Calculated properties

Calculations on Mg on Cu's site in delafossite YCuO2 in R-3m with r2SCAN with HSE06 band edges yield a trap level Et − Ev (2-/3-) of 3.61 eV and a trap depth Ec − Et (2-/3-) of 0.31 eV.

Calculations on a complex of hydrogen at an interstitial site and carbon incorporated on the silicon sublattice in β-Si₃N₄ with HSE06 yield a trap level Et − Ev (+/-) of 2.88 eV, a trap depth Ec − Et (+/-) of 2.89 eV, a trap level Et − Ev (-/3-) of 4.54 eV and a trap depth Ec − Et (-/3-) of 1.24 eV.

With DD-RSH-CAM, we obtain for a vacant antimony site in double perovskite Sr₂ScSbO₆ in P2₁/c, #14 (remark: further charges may be stable) a trap level Et − Ev (3+/-) of 2.87 eV and a trap depth Ec − Et (3+/-) of 4.46 eV.

With r2SCAN with HSE06 band edges, we obtain for chlorine incorporated on the oxygen sublattice in B₂O₃-II (Wyckoff position 4a (0, 0.25, 0.93)) (remark: further charges may be stable) a trap level Et − Ev (+/-) of 6.16 eV and a trap depth Ec − Et (+/-) of 4.48 eV.